Calculated properties

Within PET-MAD-S 1.6 (machine-learned potential), NiAs-type TiSe in P63/mmc (-1% biaxial strain in the (11-20) plane) is found to have a lowest zone-centre optic mode frequency (negative when imaginary) of 175.1 cm⁻¹. Within HSE06, ordered Sc0.25Al0.75N in P-43m, #215 is found to have a νH of 0.300, a polycrystalline longitudinal elastic wave velocity vl of 9.674 km/s, a transverse wave speed cT in a polycrystalline solid of 5.173 km/s and an elastic Debye temperature θD of 765.1 K. Within HSE06, YPO4·2H2O in C2/c is found to have a calculated VBM–CBM gap of 7.8 eV. Within PET-OMat-S (machine-learned potential), La3Ru2Si3 in C2/m, #12 is found to have a VRH shear modulus G of 29.02 GPa, a VRH-averaged elastic modulus E of 75.62 GPa, a νH of 0.303, a polycrystalline longitudinal elastic wave velocity vl of 4.039 km/s, a transverse wave speed cT in a polycrystalline solid of 2.147 km/s and an elastic Debye temperature θD of 250.5 K. Within HSE06, SiPN3 in P21 is found to have a maximum directional lattice thermal conductivity κ_lat at T = 300 K (BTE with HSE06 force constants) of 119.00 W m⁻¹ K⁻¹. Within HSE06 + SOC, Sr2Mg2As3 in C2/m, #12 is found to have an undoped conductivity σ divided by scattering time τ at 600 K of 0.00049 ×10¹⁸ per Ω m s and an undoped conductivity σ divided by scattering time τ at 900 K of 0.019 ×10¹⁸ per Ω m s. Within r2SCAN+rVV10, a vertical SnSe2/In2Se3-oct heterostructure of monolayers is found to have an Eb of 12.4 meV/Å^2, a separation between the two sheets of 3.49 angstrom and an interface dipole Δ of -0.0409 eV. A neutral Al-on-Fe antisite in TiFe2Al in Fm-3m (32-atom cell) was studied in PBEsol, where its electronic density of states near the Fermi level (within about 0.4 eV) equals 0.917 states/eV per atom, its spin polarization around the Fermi energy equals -33.40 %, its net magnetic moment of the simulation cell (spin only) equals 4.383 μ_B and its largest single-site spin moment (m_max) equals 0.632 μ_B.